SrMgCu (Immm) / r²SCAN / unit cell volume (12 atoms): 320.8 Å³